First-principles data

Crystal & Symmetry & Case & Theory & Spin splitting of the conduction band edge (r2SCAN+G0W0) [eV] & VBM spin splitting from G0W0 with an r2SCAN starting point [eV] \\
\hline
ReSc6O12 & No. 148 & start: r²SCAN & G₀W₀@r²SCAN & 0.30 & 2.24 \\